r2SCAN predicts that C3 P1 Sc6 [#11] has a phosphorus electric field gradient (V_zz) of -2.29 ×10²¹ V/m² and a P-site field-gradient asymmetry parameter of 0.35.

r2SCAN gives Ba4 In1 Ir1 [#15] an indium electric field gradient (V_zz) of -6.75 ×10²¹ V/m², an In-site field-gradient asymmetry parameter of 0.32, a magnitude of the In quadrupole coupling constant of 126 MHz and a highest-frequency In NQR line of 20.8 MHz.

r2SCAN predicts that Nb4 O9 Sr2 Ta1 [#123] has a strontium electric field gradient (V_zz) of -0.17 ×10²¹ V/m², a Sr-site field-gradient asymmetry parameter of 0.00, a magnitude of the Sr quadrupole coupling constant of 1.23 MHz, a highest-frequency Sr NQR line of 0.205 MHz, a tantalum electric field gradient (V_zz) of -38.4 ×10²¹ V/m² and a Ta-site field-gradient asymmetry parameter of 0.00.

r²SCAN+rVV10 predicts that Sb1 Se3 Tl1 Zn1 [#11] has an antimony electric field gradient (V_zz) of -7.99 ×10²¹ V/m², a Sb-site field-gradient asymmetry parameter of 0.09, a magnitude of the Sb quadrupole coupling constant of 105 MHz and a highest-frequency Sb NQR line of 31.4 MHz.

r2SCAN predicts that BaRhN [P42/mmc] has a nitrogen electric field gradient (V_zz) of -4.82 ×10²¹ V/m², a N-site field-gradient asymmetry parameter of 0.00, a magnitude of the N quadrupole coupling constant of 2.38 MHz and a highest-frequency N NQR line of 1.79 MHz.

r2SCAN gives Cd1 O4 Pd3 [#223] a cadmium electric field gradient (V_zz) of 0.00 ×10²¹ V/m², an oxygen electric field gradient (V_zz) of -8.71 ×10²¹ V/m², an O-site field-gradient asymmetry parameter of 0.00, a magnitude of the O quadrupole coupling constant of 5.39 MHz and a highest-frequency O NQR line of 1.62 MHz.

r2SCAN gives Ca2 Ge4 Ir1 Rh1 [#38] a rhodium electric field gradient (V_zz) of -3.89 ×10²¹ V/m².

r²SCAN+rVV10 gives TaMoS4 [Cmm2] a tantalum electric field gradient (V_zz) of -16.8 ×10²¹ V/m², a Ta-site field-gradient asymmetry parameter of 0.00, a magnitude of the Ta quadrupole coupling constant of 1287 MHz, a highest-frequency Ta NQR line of 276 MHz, a molybdenum electric field gradient (V_zz) of -6.48 ×10²¹ V/m² and a Mo-site field-gradient asymmetry parameter of 0.04.